| Formula | Space group | Functional | Volume of the conventional unit cell (16 atoms) [Å³] |
|---|---|---|---|
| La4AsS3 | I4/mmm | r2SCAN+rVV10 | 420.8 |